Simulation summary

## Rb2UCl6 in C2/m
r2SCAN+U results
magnetic moment: 2.00 μB per formula unit

## NbVAu2Al2 in C2/m
BEEF-vdW results
remark: another spin order may be lower
magnetic moment: 1.80 μB per formula unit